r2SCAN predicts that the (110) face of orthorhombic LuN3Re (space group Pnma, #62) has a surface formation energy of 1.36 J m-2.
r2SCAN predicts that the (001) face of orthorhombic CoSiTi (space group Pnma, #62) (Ti-terminated, with Si beneath) has a surface formation energy of 2.90 J m-2.
PBEsol predicts that the (102) face of tetragonal Be3Fe4Si (space group I4/mcm, #140) has a surface formation energy of 2.77 J m-2.
r2SCAN gives the (111) face of L12 Fe3Pt (space group Pm-3m, #221) a surface formation energy of 2.09 J m-2.